First-principles data

| formula | space group | system | theory | remark | result | measured |
|---|---|---|---|---|---|---|
| Sr (10-10) (P6₃/mmc) grown on Pd₂B (110) (Pnnm) | - | - | r²SCAN+rVV10 | - | work of separation 2.36 J/m²; shortest distance across 2.81 Å; contact potential -1.74 eV | - |
| C2 Ga1 Ni1 V4 | P-6m2 | - | DFT-r2SCAN | - | bulk modulus 209 GPa | - |
| C₈H₈CaO₈ | P-1 | - | DFT-HSE06 | - | calculated band gap 3.17 eV | - |
| Ca1 In1 Mg1 | Pnma | - | DFT-r2SCAN | - | bulk modulus 37 GPa | - |
| Ge1 Mn2 Ni1 | P4/mmm | - | DFT-r2SCAN | - | elastic constant (C11) 172 GPa; elastic constant (C12) 71.7 GPa; elastic constant (C13) 87.2 GPa; elastic constant (C33) 208 GPa; elastic constant (C44) 94.1 GPa; elastic constant (C66) 79.2 GPa | - |
| Au2 Ba6 O1 | P2₁/c | - | DFT-r2SCAN | - | electrons per atom (filled shells, Ba 5p) 6.0; band centre from the Fermi level (filled shells, Ba 5p) -14.45 eV; electrons per atom (filled shells, Au 5d) 9.8; band centre from the Fermi level (filled shells, Au 5d) -4.60 eV; electrons per atom (filled shells, O 2p) 5.3; band centre from the Fermi level (filled shells, O 2p) -3.88 eV | - |
| glassy Si₂₅Te₅₀Se₂₅ | - | - | r²SCAN+rVV10 | a learned potential made the glass; this method failed its lab check; its conductivities tend to be low | Allen-Feldman thermal conductivity (600 K) 0.120 W/(m K) | - |
| N2 O5 Zr4 | I4cm | n-type conduction | HSE06 + SOC | - | Seebeck coefficient at 600 K (doping 1e+18 per cm³) -555 μV/K; Seebeck coefficient at 600 K (doping 1e+19 per cm³) -358 μV/K; Seebeck coefficient at 600 K (doping 1e+20 per cm³) -173 μV/K; Seebeck coefficient at 600 K (doping 1e+21 per cm³) -43 μV/K | - |
| Bi2 Mn1 Pd8 | Immm | - | DFT-r2SCAN | - | net magnetic moment 0.00 μB per atom | - |
| Al5 Ba5 Sn1(10-10) surface | P-6m2 | top layer Al, then Ba₂Sn | DFT-r2SCAN | - | work function 2.69 eV | - |
| Ag2 Cd1 S4 Sn1 | Pc | - | DFT-r2SCAN | - | refractive indices for light polarised (along b) 2.554; refractive indices for light polarised (along z) 2.558; refractive indices for light polarised (along a) 2.595 | - |
| Cd4 Mg1 Te5 | R3m | Al incorporated on the Mg sublattice | DFT-HSE06 | - | transition level above valence band (+1/0) 1.76 eV; transition level below conduction band (+1/0) 0.02 eV | - |
| Cd1 Se4 Zn3 | P-43m | Li incorporated on the Zn sublattice | DFT-HSE06 | further charges may be stable | transition level above valence band (0/-1) 0.11 eV; transition level below conduction band (0/-1) 1.99 eV | - |
| Bi1 Sb3 Se2 Te4 | Pm | - | BLYP+D3 | doubtful: it includes the strain energy of another functional's geometry | formation energy -0.18 eV per atom | - |
| Au1 Sc2 Si2 | P4/mbm | - | DFT-r2SCAN | - | volume 17.4 Å³ per atom | - |
| Ba1 Bi2 Pd1 | Cmcm | - | r²SCAN+rVV10 | - | field gradient Vzz (Ba) 0.70 ×10²¹ V/m²; field gradient's asymmetry (Ba) 0.03; quadrupole coupling size (Ba) 3.98 MHz; highest NQR line (Ba) 1.99 MHz; field gradient Vzz (Pd) -1.85 ×10²¹ V/m²; field gradient's asymmetry (Pd) 0.06 | - |
| CsUNpO6 | Imma | - | r²SCAN+U | - | electrons per atom (filled shells, Cs 5p) 6.0; band centre from the valence band top (filled shells, Cs 5p) -7.67 eV; electrons per atom (filled shells, U 6d) 1.7; band centre from the valence band top (filled shells, U 6d) -3.99 eV; electrons per atom (filled shells, U 5f) 2.4; band centre from the valence band top (filled shells, U 5f) -2.71 eV | - |
| Ag2 Al1 Sc4 Tl1 | R-3m | - | DFT-r2SCAN | - | formation energy -0.38 eV per atom | - |
| CsTmP₄O₁₂·6H₂O | C2/c | - | DFT-r2SCAN | - | field gradient Vzz (Cs) -5.93 ×10²¹ V/m²; field gradient's asymmetry (Cs) 0.45; quadrupole coupling size (Cs) 0.492 MHz; highest NQR line (Cs) 0.103 MHz | - |
| Ba1 In2 Pt1 | Cmcm | - | DFT-HSE06 | - | density of states within about 0.2 eV of the Fermi level 0.353 states/eV per atom | - |
| C₁₁H₁₄N₄O₅ | P-1 | - | r²SCAN+rVV10 | - | formation energy -0.42 eV per atom | - |
| wurtzite zinc telluride | P6₃mc | - | r²SCAN+rVV10 and r²SCAN | - | largest shear thickness coupling k2 0.0 %; largest clamped film e31f 0.02 C/m²; largest harvesting figure 0 GPa | - |
| Fe1 Sb4 | C2/m | - | DFT-r2SCAN | - | volume 26.7 Å³ per atom | - |
| Al3 Au4 Cu1 Sr2 | P-4m2 | - | DFT-r2SCAN | - | interband ε2 (3 eV) 6.0; interband ε2 (5 eV) 5.3 | - |
| Ba4U3O10 | C2 | - | r²SCAN+U | - | electron mass (along b) 1.4 m_e; electron mass (along a) 1.7 m_e | - |
| Bi1 K2 Nb1 O6 | Fm-3m | - | DFT-r2SCAN | - | volume 13.6 Å³ per atom | - |
| MgH2P2O6·4H2O | P-1 | - | r²SCAN+rVV10 | - | field gradient Vzz (Mg) -0.56 ×10²¹ V/m²; field gradient's asymmetry (Mg) 0.60; quadrupole coupling size (Mg) 2.72 MHz; highest NQR line (Mg) 0.767 MHz; field gradient Vzz (P) 4.28 ×10²¹ V/m²; field gradient's asymmetry (P) 0.18 | - |
| As4 Ge1 S1 Te6 | P-3m1 | - | SCAN+rVV10 | - | volume 26.4 Å³ per atom | - |
| Mn1 Ni1 O2 | R-3m | - | r²SCAN+U | - | bulk modulus 185 GPa | - |
| cobalt(II) oxide (CoO) | P4₂/mnm | - | a test of r²SCAN+U's magnetic order (no splitting calculated) | not an altermagnet | mean altermagnetic splitting in HSE06 0.000 eV | - |
| C15 UOs₂ | - | - | DFT-r2SCAN | - | states at Fermi level with spin-orbit coupling 1.30 per eV per atom | - |
| NaH | Fm-3m | - | DFT-r2SCAN | - | energy above hull 0.0 meV/atom; cohesive energy 1.99 eV/atom; density 1.45 g/cm³ | cohesive energy = 91.7 kcal/mol, density = 1.396 g/cm³ (rock-salt) |